First-principles data

| compound | space group | method | result |
|---|---|---|---|
| HgGa2Po4 | I-4 | r²SCAN+rVV10 | mercury 5d occupation number per atom 10; barycentre of the filled part of the Hg 5d band referenced to the valence band edge Ev -7.06 eV; gallium 4s occupation number per atom 1.2; barycentre of the filled part of the Ga 4s band referenced to the valence band edge Ev -6.51 eV; gallium 4p occupation number per atom 1.9; barycentre of the filled part of the Ga 4p band referenced to the valence band edge Ev -4.24 eV |
| Ca2Pt4Sn3Sb | P-4m2 | r2SCAN | antimony 5s occupation number per atom 1.7; normalized first moment of the occupied Sb 5s projected density of states about EF -10.12 eV; antimony 5p occupation number per atom 3.5; normalized first moment of the occupied Sb 5p projected density of states about EF -4.11 eV |